Computed values

LiCa2C3H (P4/mbm), electrons | r2SCAN + SOC | Seebeck coefficient at 300 K (doping 1e+18 per cm³) -578 μV/K | Seebeck coefficient at 300 K (doping 1e+19 per cm³) -380 μV/K | Seebeck coefficient at 300 K (doping 1e+20 per cm³) -187 μV/K | Seebeck coefficient at 300 K (doping 1e+21 per cm³) -52 μV/K
Ca5As3F (I4/mcm), n-type carriers | HSE06 + SOC | Seebeck coefficient at 300 K (doping 1e+18 per cm³) -351 μV/K | Seebeck coefficient at 300 K (doping 1e+19 per cm³) -188 μV/K | Seebeck coefficient at 300 K (doping 1e+20 per cm³) -120 μV/K | Seebeck coefficient at 300 K (doping 1e+21 per cm³) -43 μV/K
Hf2TiNi4Sb4 (I-42m), holes in the valence band | r2SCAN + SOC (remark: The undoped crystal's own electrons and holes change the coefficient by 10 μV/K or more up to 10¹⁸ per cm³ at 600 K and up to 10¹⁹ at 900 K, and the second set's often at heavier doping and lower temperature too. Those values hang on the gap, and on giving electrons and holes the same relaxation time. HSE06 gives these bands a gap of 0.73 eV) | Seebeck coefficient at 300 K (doping 1e+18 per cm³) 546 μV/K | Seebeck coefficient at 300 K (doping 1e+19 per cm³) 348 μV/K | Seebeck coefficient at 300 K (doping 1e+20 per cm³) 156 μV/K | Seebeck coefficient at 300 K (doping 1e+21 per cm³) 72 μV/K
C2H3CuN4S (P21/c), n-type carriers | HSE06 + SOC (remark: The electrons are so heavy that they may hop rather than move in bands, which the calculation assumes) | Seebeck coefficient at 300 K (doping 1e+18 per cm³) -760 μV/K | Seebeck coefficient at 300 K (doping 1e+19 per cm³) -561 μV/K | Seebeck coefficient at 300 K (doping 1e+20 per cm³) -362 μV/K | Seebeck coefficient at 300 K (doping 1e+21 per cm³) -161 μV/K
BaLa2O4 (Cmcm), n-type carriers | HSE06 + SOC | Seebeck coefficient at 300 K (doping 1e+18 per cm³) -451 μV/K | Seebeck coefficient at 300 K (doping 1e+19 per cm³) -257 μV/K | Seebeck coefficient at 300 K (doping 1e+20 per cm³) -97 μV/K | Seebeck coefficient at 300 K (doping 1e+21 per cm³) -24 μV/K
Ag2BeGeO4 (I-4), n-type carriers | r2SCAN + SOC (remark: The undoped crystal's own electrons and holes change the coefficient by 10 μV/K or more up to 10¹⁸ per cm³ at 900 K, and the second set's often at heavier doping and lower temperature too. Those values hang on the gap, and on giving electrons and holes the same relaxation time. r2SCAN usually makes a gap too narrow. HSE06 gives these bands a gap of 2.16 eV) | Seebeck coefficient at 300 K (doping 1e+18 per cm³) -352 μV/K | Seebeck coefficient at 300 K (doping 1e+19 per cm³) -167 μV/K | Seebeck coefficient at 300 K (doping 1e+20 per cm³) -48 μV/K
post-perovskite CaPtO3, n-type carriers | r2SCAN + SOC | Seebeck coefficient at 300 K (doping 1e+18 per cm³) -680 μV/K | Seebeck coefficient at 300 K (doping 1e+19 per cm³) -482 μV/K | Seebeck coefficient at 300 K (doping 1e+20 per cm³) -287 μV/K | Seebeck coefficient at 300 K (doping 1e+21 per cm³) -114 μV/K
AlTe (P63/mmc), holes | r2SCAN + SOC (remark: The undoped crystal's own electrons and holes change the coefficient by 10 μV/K or more up to 10¹⁸ per cm³ at 900 K, and the second set's often at heavier doping and lower temperature too. Those values hang on the gap, and on giving electrons and holes the same relaxation time. r2SCAN usually makes a gap too narrow. HSE06 gives these bands a gap of 1.38 eV) | Seebeck coefficient at 300 K (doping 1e+18 per cm³) 421 μV/K | Seebeck coefficient at 300 K (doping 1e+19 per cm³) 230 μV/K | Seebeck coefficient at 300 K (doping 1e+20 per cm³) 79 μV/K
wurtzite AlSb, n-type carriers | r2SCAN + SOC | Seebeck coefficient at 300 K (doping 1e+18 per cm³) -614 μV/K | Seebeck coefficient at 300 K (doping 1e+19 per cm³) -416 μV/K | Seebeck coefficient at 300 K (doping 1e+20 per cm³) -223 μV/K | Seebeck coefficient at 300 K (doping 1e+21 per cm³) -63 μV/K
inverse spinel Zn2SnO4 (Imma), n-type carriers | HSE06 + SOC | Seebeck coefficient at 300 K (doping 1e+18 per cm³) -322 μV/K | Seebeck coefficient at 300 K (doping 1e+19 per cm³) -142 μV/K | Seebeck coefficient at 300 K (doping 1e+20 per cm³) -38 μV/K
BiAsSe3 (P21/m), holes in the valence band | r2SCAN + SOC (remark: The undoped crystal's own electrons and holes change the coefficient by 10 μV/K or more up to 10¹⁸ per cm³ at 300 K, up to 10¹⁹ at 600 K and up to 10²⁰ at 900 K, and the second set's often at heavier doping and lower temperature too. Those values hang on the gap, and on giving electrons and holes the same relaxation time. r2SCAN usually makes a gap too narrow. HSE06 gives these bands a gap of 0.30 eV) | Seebeck coefficient at 300 K (doping 1e+18 per cm³) 290 μV/K | Seebeck coefficient at 300 K (doping 1e+19 per cm³) 222 μV/K | Seebeck coefficient at 300 K (doping 1e+20 per cm³) 78 μV/K
ordered Sb2Se1.5S1.5 (Pmc21), holes in the valence band | r2SCAN + SOC (remark: The undoped crystal's own electrons and holes change the coefficient by 10 μV/K or more up to 10¹⁸ per cm³ at 900 K, and the second set's often at heavier doping and lower temperature too. Those values hang on the gap, and on giving electrons and holes the same relaxation time. r2SCAN usually makes a gap too narrow. HSE06 gives these bands a gap of 1.40 eV) | Seebeck coefficient at 300 K (doping 1e+18 per cm³) 607 μV/K | Seebeck coefficient at 300 K (doping 1e+19 per cm³) 409 μV/K | Seebeck coefficient at 300 K (doping 1e+20 per cm³) 215 μV/K | Seebeck coefficient at 300 K (doping 1e+21 per cm³) 51 μV/K
Ba2BiScO6 (Fm-3m), n-type carriers | HSE06 + SOC | Seebeck coefficient at 300 K (doping 1e+18 per cm³) -525 μV/K | Seebeck coefficient at 300 K (doping 1e+19 per cm³) -329 μV/K | Seebeck coefficient at 300 K (doping 1e+20 per cm³) -149 μV/K | Seebeck coefficient at 300 K (doping 1e+21 per cm³) -40 μV/K
LiMgAuSn (F-43m), holes in the valence band | r2SCAN + SOC (remark: The undoped crystal's own electrons and holes change the coefficient by 10 μV/K or more up to 10²⁰ per cm³ at 300 K, up to 10²¹ at 600 K and up to 10²¹ at 900 K, and the second set's often at heavier doping and lower temperature too. Those values, of which some even have their sign reversed, hang on the overlap, and on giving electrons and holes the same relaxation time. r2SCAN can close a real gap. HSE06 gives these bands no gap) | Seebeck coefficient at 300 K (doping 1e+18 per cm³) 0 μV/K | Seebeck coefficient at 300 K (doping 1e+19 per cm³) 0 μV/K | Seebeck coefficient at 300 K (doping 1e+20 per cm³) 0 μV/K | Seebeck coefficient at 300 K (doping 1e+21 per cm³) 1 μV/K
CaSc2O4 (Cmcm), n-type carriers | HSE06 + SOC | Seebeck coefficient at 300 K (doping 1e+18 per cm³) -482 μV/K | Seebeck coefficient at 300 K (doping 1e+19 per cm³) -287 μV/K | Seebeck coefficient at 300 K (doping 1e+20 per cm³) -116 μV/K | Seebeck coefficient at 300 K (doping 1e+21 per cm³) -31 μV/K
KAl(CO3)(OH)2 (Cmcm), holes | HSE06 + SOC | Seebeck coefficient at 300 K (doping 1e+18 per cm³) 676 μV/K | Seebeck coefficient at 300 K (doping 1e+19 per cm³) 478 μV/K | Seebeck coefficient at 300 K (doping 1e+20 per cm³) 284 μV/K | Seebeck coefficient at 300 K (doping 1e+21 per cm³) 116 μV/K
KSnAs (P63mc), holes | HSE06 + SOC | Seebeck coefficient at 300 K (doping 1e+18 per cm³) 427 μV/K | Seebeck coefficient at 300 K (doping 1e+19 per cm³) 238 μV/K | Seebeck coefficient at 300 K (doping 1e+20 per cm³) 89 μV/K
monoclinic WO3 (P21/c), n-type carriers | r2SCAN + SOC | Seebeck coefficient at 300 K (doping 1e+18 per cm³) -511 μV/K | Seebeck coefficient at 300 K (doping 1e+19 per cm³) -319 μV/K | Seebeck coefficient at 300 K (doping 1e+20 per cm³) -151 μV/K | Seebeck coefficient at 300 K (doping 1e+21 per cm³) -26 μV/K
DyPdSb (P63mc), n-type carriers | DFT-HSE06 | Seebeck coefficient at 300 K (doping 1e+18 per cm³) -13 μV/K | Seebeck coefficient at 300 K (doping 1e+19 per cm³) -15 μV/K | Seebeck coefficient at 300 K (doping 1e+20 per cm³) -29 μV/K | Seebeck coefficient at 300 K (doping 1e+21 per cm³) -46 μV/K
CaZr4O9 (C2/m), holes in the valence band | HSE06 + SOC | Seebeck coefficient at 300 K (doping 1e+18 per cm³) 580 μV/K | Seebeck coefficient at 300 K (doping 1e+19 per cm³) 382 μV/K | Seebeck coefficient at 300 K (doping 1e+20 per cm³) 192 μV/K | Seebeck coefficient at 300 K (doping 1e+21 per cm³) 92 μV/K
InRhO3 (Pnma), electrons | HSE06 + SOC | Seebeck coefficient at 300 K (doping 1e+18 per cm³) -366 μV/K | Seebeck coefficient at 300 K (doping 1e+19 per cm³) -183 μV/K | Seebeck coefficient at 300 K (doping 1e+20 per cm³) -62 μV/K | Seebeck coefficient at 300 K (doping 1e+21 per cm³) -65 μV/K
ThOSe (P4/nmm), n-type carriers | HSE06 + SOC | Seebeck coefficient at 300 K (doping 1e+18 per cm³) -394 μV/K | Seebeck coefficient at 300 K (doping 1e+19 per cm³) -204 μV/K | Seebeck coefficient at 300 K (doping 1e+20 per cm³) -62 μV/K
Sr2LaNbO6 (P21/c), n-type carriers | HSE06 + SOC | Seebeck coefficient at 300 K (doping 1e+18 per cm³) -486 μV/K | Seebeck coefficient at 300 K (doping 1e+19 per cm³) -292 μV/K | Seebeck coefficient at 300 K (doping 1e+20 per cm³) -134 μV/K | Seebeck coefficient at 300 K (doping 1e+21 per cm³) -87 μV/K
Pd(SO4)2 (C2/m), holes in the valence band | r2SCAN + SOC (remark: The undoped crystal's own electrons and holes change the coefficient by 10 μV/K or more up to 10¹⁸ per cm³ at 900 K, and the second set's often at heavier doping and lower temperature too. Those values hang on the gap, and on giving electrons and holes the same relaxation time. r2SCAN usually makes a gap too narrow. HSE06 gives these bands a gap of 2.83 eV; The holes are so heavy that they may hop rather than move in bands, which the calculation assumes) | Seebeck coefficient at 300 K (doping 1e+18 per cm³) 801 μV/K | Seebeck coefficient at 300 K (doping 1e+19 per cm³) 603 μV/K | Seebeck coefficient at 300 K (doping 1e+20 per cm³) 404 μV/K | Seebeck coefficient at 300 K (doping 1e+21 per cm³) 201 μV/K
Na4SnO3 (Cc), n-type carriers | HSE06 + SOC | Seebeck coefficient at 300 K (doping 1e+18 per cm³) -576 μV/K | Seebeck coefficient at 300 K (doping 1e+19 per cm³) -378 μV/K | Seebeck coefficient at 300 K (doping 1e+20 per cm³) -181 μV/K | Seebeck coefficient at 300 K (doping 1e+21 per cm³) -38 μV/K
NbOI3 (C2), n-type carriers | HSE06 + SOC | Seebeck coefficient at 300 K (doping 1e+18 per cm³) -699 μV/K | Seebeck coefficient at 300 K (doping 1e+19 per cm³) -500 μV/K | Seebeck coefficient at 300 K (doping 1e+20 per cm³) -302 μV/K | Seebeck coefficient at 300 K (doping 1e+21 per cm³) -101 μV/K
alpha-HgS, n-type carriers | HSE06 + SOC | Seebeck coefficient at 300 K (doping 1e+18 per cm³) -411 μV/K | Seebeck coefficient at 300 K (doping 1e+19 per cm³) -218 μV/K | Seebeck coefficient at 300 K (doping 1e+20 per cm³) -65 μV/K
Sn3S4 (C2/m), n-type carriers | r2SCAN + SOC (remark: The undoped crystal's own electrons and holes change the coefficient by 10 μV/K or more up to 10¹⁸ per cm³ at 600 K and up to 10¹⁹ at 900 K, and the second set's often at heavier doping and lower temperature too. Those values hang on the gap, and on giving electrons and holes the same relaxation time. r2SCAN usually makes a gap too narrow. HSE06 gives these bands a gap of 0.73 eV) | Seebeck coefficient at 300 K (doping 1e+18 per cm³) -351 μV/K | Seebeck coefficient at 300 K (doping 1e+19 per cm³) -163 μV/K | Seebeck coefficient at 300 K (doping 1e+20 per cm³) -61 μV/K | Seebeck coefficient at 300 K (doping 1e+21 per cm³) -53 μV/K
SnF3 (Fm-3m), holes in the valence band | r2SCAN + SOC | Seebeck coefficient at 300 K (doping 1e+18 per cm³) 707 μV/K | Seebeck coefficient at 300 K (doping 1e+19 per cm³) 508 μV/K | Seebeck coefficient at 300 K (doping 1e+20 per cm³) 309 μV/K | Seebeck coefficient at 300 K (doping 1e+21 per cm³) 109 μV/K
AgCu2SbS4 (I-42m), n-type carriers | r2SCAN + SOC (remark: The undoped crystal's own electrons and holes change the coefficient by 10 μV/K or more up to 10¹⁸ per cm³ at 300 K, up to 10¹⁹ at 600 K and up to 10²⁰ at 900 K, and the second set's often at heavier doping and lower temperature too. Those values hang on the gap, and on giving electrons and holes the same relaxation time. r2SCAN usually makes a gap too narrow. HSE06 gives these bands a gap of 0.72 eV) | Seebeck coefficient at 300 K (doping 1e+18 per cm³) -79 μV/K | Seebeck coefficient at 300 K (doping 1e+19 per cm³) -68 μV/K | Seebeck coefficient at 300 K (doping 1e+20 per cm³) -75 μV/K
BaAgTeF (P4/nmm), holes in the valence band | r2SCAN + SOC | Seebeck coefficient at 300 K (doping 1e+18 per cm³) 488 μV/K | Seebeck coefficient at 300 K (doping 1e+19 per cm³) 292 μV/K | Seebeck coefficient at 300 K (doping 1e+20 per cm³) 107 μV/K | Seebeck coefficient at 300 K (doping 1e+21 per cm³) 32 μV/K
Rb2KInF6 (Fm-3m), n-type carriers | HSE06 + SOC | Seebeck coefficient at 300 K (doping 1e+18 per cm³) -415 μV/K | Seebeck coefficient at 300 K (doping 1e+19 per cm³) -223 μV/K | Seebeck coefficient at 300 K (doping 1e+20 per cm³) -73 μV/K